Calculated properties

LuMn2O6 (space group #162) was studied in BEEF-vdW (remark: another spin order may be lower), where its magnetic moment equals 5.00 μB/formula unit. BiAs3O6 (space group #212) was studied in DFT (PBEsol), where its magnetic moment equals 0.00 μB/formula unit.